DFT (r2SCAN) run on Sc2Rh5Ge (space group Pbam) finished: electronic DOS at the Fermi energy = 0.57 per eV per atom
DFT (r2SCAN) run on Sc₄As₂TeSe (space group P2/m, No. 10) finished: electronic DOS at the Fermi energy = 0.46 per eV per atom
DFT (r2SCAN) run on Sc₁₂MoC₇ (space group R3̄, No. 148) finished: electronic DOS at the Fermi energy = 0.54 per eV per atom
DFT (r2SCAN) run on Ca₄Pd₃Ge (space group Pmm2, No. 25) finished: electronic DOS at the Fermi energy = 0.44 per eV per atom
DFT (r2SCAN) run on Sr₂CuAu₃Ge₄ (space group P4̄m2, No. 115) finished: electronic DOS at the Fermi energy = 0.35 per eV per atom
DFT (r2SCAN) run on CaAgZnGe₂ (space group I4̄m2, No. 119) finished: electronic DOS at the Fermi energy = 0.19 per eV per atom
DFT (r2SCAN) run on Ti₅Mn₄Al (space group P4/mmm, No. 123) finished: electronic DOS at the Fermi energy = 0.67 per eV per atom
DFT (r2SCAN) run on Mn2Pd9Bi (space group P4/mmm) finished: electronic DOS at the Fermi energy = 0.63 per eV per atom
DFT (r2SCAN) run on La₃Ir₅Al₆ (space group Pmmn, No. 59) finished: electronic DOS at the Fermi energy = 0.49 per eV per atom
DFT (r2SCAN) run on MnPdAuZn (space group I-4m2) finished: electronic DOS at the Fermi energy = 0.30 per eV per atom
DFT (r2SCAN) run on Ti₄Rh₃Pt₂ (space group C2/m, No. 12) finished: electronic DOS at the Fermi energy = 0.59 per eV per atom
DFT (r2SCAN) run on Pd₄BiSe (space group Imma, No. 74) finished: electronic DOS at the Fermi energy = 0.38 per eV per atom
DFT (r2SCAN) run on CuAl₂Se₄ (space group I4̄2m, No. 121) finished: electronic DOS at the Fermi energy = 0.59 per eV per atom
DFT (r2SCAN) run on Mg₅Si₃ (space group P4/ncc, No. 130) finished: electronic DOS at the Fermi energy = 0.26 per eV per atom
DFT (r2SCAN) run on DyMo₆S₈ (space group R3̄, No. 148) finished: electronic DOS at the Fermi energy = 0.37 per eV per atom
DFT (r2SCAN) run on SrCoZnGe₂ (space group I4̄m2, No. 119) finished: electronic DOS at the Fermi energy = 0.26 per eV per atom